We ran PBEsol+SOC on rock salt hafnium carbide (Fm-3m) ((001) in-plane biaxial strain of +1%) and found that its volume is 12.4 Å^3/atom. We ran DFT-r2SCAN on Pt3InAl2 (P6/mmm) and found that its E_f is -0.83 eV per atom.